Computed values

| crystal | space group | system | functional | remark | result | lab value |
|---|---|---|---|---|---|---|
| Zr₄Nb₄Al₃Ga | Amm2 | - | hybrid DFT (HSE06) | - | frequency of the lowest Γ-point optical mode (negative values denote imaginary frequencies) 16.26 1/cm | - |
| Pb₂Cd₂S₃Se | R-3m | +3.6% shear strain between [1-100] and [0001] | DFT (r2SCAN) | - | frequency of the lowest Γ-point optical mode (negative values denote imaginary frequencies) 38.45 1/cm | - |
| Al₂C | P6₃/mmc | - | hybrid DFT (HSE06) | - | frequency of the lowest Γ-point optical mode (negative values denote imaginary frequencies) 85.55 1/cm | - |
| SiO2 | C2221 | - | DFT (r2SCAN) | - | frequency of the lowest Γ-point optical mode (negative values denote imaginary frequencies) 51.24 1/cm; mean high-frequency relative permittivity 2.151; static refractive index n(0) averaged over directions 1.467 | SiO2 (tridymite): refractive index 1.47 (at 589 nm); SiO2 (α-quartz, P3121): electronic permittivity 2.4 |
| Rh₄CuAl₅ | P4/mmm | - | SOGGA11 | - | frequency of the lowest Γ-point optical mode (negative values denote imaginary frequencies) 69.11 1/cm | - |
| MgLu₃Y₂ | P4/mmm | on the lattice of MgLa3Y2 | DFT (PBEsol) | - | frequency of the lowest Γ-point optical mode (negative values denote imaginary frequencies) 41.81 1/cm | - |
| Sn₂SSe | I4₁/amd | on the lattice of Pb2SSe | optB88-vdW | - | frequency of the lowest Γ-point optical mode (negative values denote imaginary frequencies) -97.54 1/cm | - |
| Ru₂NiAl | Fm-3m | - | PET-OMat-S (machine-learned potential) | - | frequency of the lowest Γ-point optical mode (negative values denote imaginary frequencies) 160.6 1/cm | - |
| Sc₃In₂Al₂N₇ | R3m | - | PET-OMAD-S (machine-learned potential) | - | frequency of the lowest Γ-point optical mode (negative values denote imaginary frequencies) 75.00 1/cm | - |
| Sr2AuAs | Fm-3m | on the lattice of Ca2AuAs | MACE-MPA-0 (machine-learned potential) | - | frequency of the lowest Γ-point optical mode (negative values denote imaginary frequencies) 94.57 1/cm | - |
| AuGa | Pnma | - | SevenNet-0 (machine-learned potential) | doubtful: it relaxed to a cell whose proportions differ from the given one's by over 8% | frequency of the lowest Γ-point optical mode (negative values denote imaginary frequencies) 22.04 1/cm | - |
| spinel zinc gallium oxide | - | +1.5% uniaxial strain along [110] | SevenNet-0+D3(BJ) (machine-learned potential) | - | frequency of the lowest Γ-point optical mode (negative values denote imaginary frequencies) 110.7 1/cm | - |
| YScIn₆ | P4/mmm | - | hybrid DFT (HSE06) | - | frequency of the lowest Γ-point optical mode (negative values denote imaginary frequencies) 53.12 1/cm | - |
| CsScTe₂ | P6₃/mmc | - | DFT (PBEsol) | - | frequency of the lowest Γ-point optical mode (negative values denote imaginary frequencies) 31.87 1/cm | - |
| Ba4SbBiO | I4mm | - | DFT (PBEsol) | - | frequency of the lowest Γ-point optical mode (negative values denote imaginary frequencies) 45.37 1/cm; lattice thermal conductivity (κ_xx + κ_yy + κ_zz)/3 at room temperature 1.100 W m⁻¹ K⁻¹; κ_lat ⊥ c at room temperature 1.257 W m⁻¹ K⁻¹; c-axis phonon thermal conductivity κ_ph at room temperature 0.785 W m⁻¹ K⁻¹; average lattice thermal conductivity of the isotopically pure crystal at room temperature 1.102 W m⁻¹ K⁻¹ | - |
| Ru₃RhSn₈ | P422 | - | DFT (PBEsol) | - | frequency of the lowest Γ-point optical mode (negative values denote imaginary frequencies) 41.53 1/cm | - |
| CoPdNi₂ | P-6m2 | - | SevenNet-0 (machine-learned potential) | - | frequency of the lowest Γ-point optical mode (negative values denote imaginary frequencies) 62.21 1/cm | - |
| In2Ga2AsSb3 | P3m1 | - | DFT (PBEsol) | - | frequency of the lowest Γ-point optical mode (negative values denote imaginary frequencies) 25.59 1/cm | - |
| ScAlN₂ | Cm | on the lattice of ScGaN2 | DFT (PBEsol) | - | frequency of the lowest Γ-point optical mode (negative values denote imaginary frequencies) 150.9 1/cm | - |
| Ti3FeRh2 | P4/mmm | on the lattice of Zr3FeRh2 | DFT (PBEsol) | - | frequency of the lowest Γ-point optical mode (negative values denote imaginary frequencies) 64.74 1/cm | - |
| La₂Al₂Te | R-3m | - | DFT (PBEsol) | - | frequency of the lowest Γ-point optical mode (negative values denote imaginary frequencies) 101.1 1/cm; basal-plane ρ_e-ph at room temperature 45.23 μΩ cm; phonon-limited resistivity along the c axis at room temperature 56.78 μΩ cm; electron-phonon coupling strength λ 0.262; 300 K electron mean free path 7.461 nm | - |
| Y3Ag3ZrTe8 | R-3m | - | PET-OMAD-S (machine-learned potential) | - | frequency of the lowest Γ-point optical mode (negative values denote imaginary frequencies) -40.00 1/cm | - |
| 27R-carborundum | R3m | +1.5% uniaxial strain along [1-100] | DFT (r2SCAN) | - | frequency of the lowest Γ-point optical mode (negative values denote imaginary frequencies) 102.5 1/cm | - |
| thallium bismuth ditelluride | R3m | - | DFT (r2SCAN) | - | frequency of the lowest Γ-point optical mode (negative values denote imaginary frequencies) 36.86 1/cm; lattice thermal conductivity (κ_xx + κ_yy + κ_zz)/3 at room temperature 0.600 W m⁻¹ K⁻¹; κ_lat ⊥ c at room temperature 0.663 W m⁻¹ K⁻¹; average lattice thermal conductivity of the isotopically pure crystal at room temperature 0.600 W m⁻¹ K⁻¹ | - |